DFT results

According to MACE-MPA-0 (machine-learned potential), Pt8B3C (P4/mmm) has a formation energy of 0.21 eV atom⁻¹.

At the r2SCAN+rVV10 level, Fm-3m Co2MnGe(100) on Fm-3m MnSe(100) (remark: this method failed a lab check: work of separation) shows an ideal work of separation (W_sep) of 2.14 J/m².

At the DFT-r2SCAN level, Y2Ge5 (Pmmn) shows a calculated band gap of 0.00 eV.

According to DFT-PBEsol, Pb3SnS3Se (Pmmm) (remark: doubtful: the cell and its end members may not have kept one structure) has an excess enthalpy over a mechanical mixture of Pmmm Pb4S3Se and Pmmm Sn4S3Se of 3.442 meV per atom.

At the optB86b-vdW level, GaMnIr2 (P4/mmm) shows a density of electronic states g(E) within roughly 0.2 eV on either side of the Fermi level of 0.674 states/eV per atom, an average Fermi velocity of 2.750 10⁵ m/s, a spin polarization near E_F of 87.63 % and a largest single-site spin moment (m_max) of 3.455 Bohr magnetons.

According to DFT-r2SCAN, IrNiTa2 (I4/mmm) (remark: metallic, and in good metals electrons carry most of the heat) has a B/G ratio of 2.92, a longitudinal acoustic velocity of 4.70 km/s, a speed of sound (transverse waves) of 2.28 km/s, a mean sound speed of 2.56 km/s, a Debye temperature (Θ_D) of 309 K and a κ_ph,min of 0.85 W/m-K.

At the DFT-r2SCAN level, GaHg2PtGd4 (Pmmm) (under uniaxial strain of -1.5% in the [010] direction) (remark: without LO-TO splitting) shows an ω_max(Γ) of 147 cm⁻¹.

At the DD-RSH-CAM level, Y on Cd's site in rock-salt CdS (Fm-3m) shows a (+1/0) CTL above the VBM of 1.57 eV and a (+1/0) CTL below the CBM of 0.00 eV.

According to DFT-r2SCAN, Sn4Cu4Ho3 (C2/m) has an unscreened plasma frequency of 3.14 eV, a square root of the mean-square Fermi velocity of 6.19 ×10⁵ m/s, a ρ_0λ product of 33.0 ×10⁻¹⁶ Ω m², a min. plasma freq. of 2.49 eV, a largest principal value of ω_p of 3.82 eV and a ρ × λ (best axis) of 23.8 ×10⁻¹⁶ Ω m².

According to DFT-r2SCAN, Mn3Co (P-1) has a relative change in magnetic moment per unit volumetric strain, (dM/M)/(dV/V) of 0.75 and a K of 104 GPa.

At the r2SCAN+U level, W18O49 (P2/m) shows an occupation n_5d per W atom of 3.1, an occupied W 5d band centre relative to E_F of -6.23 eV, an occupation n_2p per O atom of 4.8 and an occupied O 2p band centre relative to E_F of -5.32 eV.

According to r2SCAN shifted to the HSE06 gap, CuKPO4 (P21) has a static index of refraction (electronic only) of 1.65, an ion-clamped dielectric constant of 2.73, an index of refraction n for 589 nm light of 1.68, a double refraction at long wavelengths of 0.038, an optical anisotropy Δn (589 nm) of 0.053 and an Abbe no. of 25.

At the DFT-r2SCAN level, ZnFe4Ti5 (P4/mmm) shows an average volume per atom of 13.4 Å³/atom.

According to DFT-PBEsol, WTa5Al2 (P-4m2) has an average volume per atom of 16.7 Å³/atom.

At the DFT-PBEsol level, In2BP3 (I-4m2) shows a θ_D^el of 362.0 K.

At the r2SCAN with HSE06 band edges level, the point defect V_C in LiB13C2 (Imma) shows a number of unpaired spins in charge state +2 of 0.00, a number of unpaired spins in charge state +1 of 1, a number of unpaired spins in charge state 0 of 0.00, a number of unpaired spins in charge state -1 of 1 and a number of unpaired spins in charge state -2 of 0.00.

At the r2SCAN+SOC level, Sc4CuAuZnAl (R3m) (1 + 1 superlattice) shows a density of electronic states g(E) within roughly 0.4 eV on either side of the Fermi level of 0.702 states/eV per atom.

According to r2SCAN+DMFT at 600 K with a fixed double counting, VSi6C6HS2 (P3m1) (double counting: fixed, bands: r2scan, kelvin: 600) has a magnetic-ion character at the poorer band edge in DMFT, set to 0 if gapless or if a wide band determines the gap of 0.00 %.

At the r2SCAN+rVV10 level, GaSbI (C2/m) shows a calculated direct gap E_g^dir of 0.87 eV and a calculated E_g^SOC of 0.79 eV.

At the r2SCAN+rVV10 level, KNaSc2Cl8 (P2/m) shows a calculated band gap of 3.59 eV.

At the r2SCAN+SOC level, holes in the valence band of KAsOF4 (P21/c) (remark: The holes are so heavy that they may hop rather than move in bands, which the calculation assumes) shows a S (900 K, doping 1e+18 cm⁻³) of 826 μV K⁻¹, a S (900 K, doping 1e+19 cm⁻³) of 627 μV K⁻¹, a S (900 K, doping 1e+20 cm⁻³) of 429 μV K⁻¹ and a S (900 K, doping 1e+21 cm⁻³) of 229 μV K⁻¹.

According to MACE-MPA-0 (machine-learned potential), PbFe3Si2 (P-6m2) has an elastic tensor component C44 of 23.23 GPa, a ν_H of 0.348, a longitudinal sound velocity v_l (polycrystalline) of 4.981 km/s, a S-wave velocity of the polycrystalline material of 2.402 km/s and a θ_D^el of 320.8 K.

According to PBEsol+D3(BJ), 2H-AlAgO2 (biaxially strained by +2% in the (0001) plane) has a calculated minimum direct energy gap of 2.573 eV.

According to DFT-r2SCAN, HfCaNa2H8 (I-4) has a formation energy of -0.43 eV atom⁻¹.

According to DFT-r2SCAN, Li3Pm2ErSe6 (C2/m) has a CBM effective mass of 0.45 m₀.

At the DFT-r2SCAN level, AuRb2I (Fm-3m) shows a lowest q = 0 optical phonon frequency ν_opt (minus sign if imaginary) of 42.38 cm⁻¹.

At the DFT-r2SCAN level, Cu2V (I4/mmm) shows a B_0 of 149 GPa.

According to r2SCAN+U, SnCrLi2F6 (P1) has a minimum Li–F interatomic distance of 1.87 Å, a minimum Cr–F interatomic distance of 1.97 Å and a minimum Sn–F interatomic distance of 2.11 Å.

At the r2SCAN+U level, Ag2CrF8 (P-1) (remark: has imaginary modes; without LO-TO splitting) shows an ω_max(Γ) of 623 cm⁻¹.

According to DFT-r2SCAN, a Pd2B/4H-SiC(0001) Schottky junction has a γ_int of 1.39 J/m².

At the r2SCAN+rVV10 level, Ir(001) on KBr(110) (rock salt structure) (remark: this method failed a lab check: a work of adhesion's change between two substrates) shows a separation work of 0.74 J/m², an interfacial work of adhesion (bounded above by 2γ of the metal) of 0.74 J/m² and an equilibrium wetting angle θ_eq of 142 deg.

According to r2SCAN+U, MnCuLa2Sr2O8 (Pmmm) has an average volume per atom of 13.2 Å³/atom.